Computed values

| Formula | Space group | Method | Remark | Total spin moment per formula unit [μB] |
|---|---|---|---|---|
| LiCdInS₂ | No. 160 | PBEsol | - | 0.00 |
| Zr₃Ti₅Co₂Ag₆ | No. 107 | PBEsol | doubtful: it relaxed to a cell whose proportions differ from the given one's by over 8%; another spin order may be lower | 0.97 |
| Cu₂FeGa | No. 123 | r2SCAN | - | 0.00 |
| RhBe8Sn3Si4As16 | I-4 | r2SCANh | - | 0.83 |
| Cu₄PS | No. 123 | r2SCAN | - | 0.00 |
| CuAg₂P | No. 1 | r2SCAN+rVV10 | - | 0.00 |
| double perovskite Sr₂CdTeO₆ | - | r2SCAN | - | 0.00 |
| MnC4N6 | Pnnm | r2SCAN | - | 0.00 |
| RbGdHgSe₃ | No. 63 | r2SCAN | - | 0.00 |
| cubic Laves phase HfMo₂ | - | r2SCAN | - | 0.00 |
| Ca₂CdMn₂O₇ | No. 63 | PBE+U | another spin order may be lower | 6.0 |
| CaMnSi | No. 129 | PBEsol | other calculations of this phase find no net moment | 1.80 |
| Sc₄Hf₃Zr | No. 12 | r2SCAN | - | 1.18 |
| Fe₇Ni | No. 65 | r2SCAN | another spin order may be lower | 18.74 |
| Be9O6N2 | P63/mmc | r2SCAN | - | 0.00 |
| K₄Li₃As₇Te₇O₄₂ | No. 143 | r2SCAN | - | 0.00 |